Formula  Symmetry  System  Functional  Remark  Result
Sc6TeO12  R-3, No. 148  N replacing O, site 18f at 0.03 0.19 0.88  HSE06  -  ε(0/−) − E_v 2.12 eV; E_c − ε(0/−) 3.28 eV
hexagonal YInO3  P6_3cm, No. 185  -  r2SCAN+rVV10  -  density ρ 6.02 g/cm^3; energy above the convex hull of competing phases 4 meV per atom; cohesive energy E_c 6.02 eV/atom
AlNbIrTe5  P-1, No. 2  -  r2SCAN+rVV10  -  largest atomic magnetic moment 0.72 Bohr magnetons; saturation magnetization 0.00 T; spin polarization ratio at the Fermi energy (absolute value) 0.00 %; magnetic energy difference ΔE = E_other − E_FM (lowest-energy other order) -6 meV per magnetic atom
SnS  Cmcm, No. 63  CB electrons  r2SCAN+SOC  The undoped crystal's own electrons and holes change the coefficient by 10 μV/K or more up to 10¹⁸ per cm³ at 900 K, and the second set's often at heavier doping and lower temperature too. Those values hang on the gap, and on giving electrons and holes the same relaxation time. r2SCAN usually makes a gap too narrow. HSE06 gives these bands a gap of 1.31 eV  highest power factor normalised by the relaxation time at 600 K with a Seebeck coefficient of magnitude no less than 100 microvolts per K 18 ×10¹⁰ W/(m K² s); highest power factor normalised by the relaxation time at 900 K with a Seebeck coefficient of magnitude no less than 100 microvolts per K 38 ×10¹⁰ W/(m K² s)
1L-HfSe2/1L-WTeS  -  -  r2SCAN+rVV10  -  interlayer adhesion energy 15.60 meV/Å^2; interlayer distance 3.397 Å; interface dipole (ID) -0.001 eV
Sc2Ru5AlSi2  P4/mbm, No. 127  -  r²SCAN  -  average Bader volume of Sc 10.3 Å3; average Bader volume of Ru 20.2 Å3; average Bader volume of Al 6.7 Å3; average Bader volume of Si 9.8 Å3
La3AgGeTe7  P6_3, No. 173  -  r2SCAN+rVV10  -  energy above the convex hull 4 meV per atom; cohesive energy E_c 4.36 eV/atom; density ρ 6.50 g/cm^3; energy of formation including the spin-orbit interaction -1.237 eV/atom
LuxBi1−xVO4 (x = 0.625)  I4_1/amd, No. 141  chemically disordered alloy  r²SCAN  -  E_mix 7.1 meV per atom; enthalpic interaction parameter 0.183 eV per shared site; density ρ 6.29 g/cm^3; excess volume over the linear Vegard interpolation between end members 0.0 %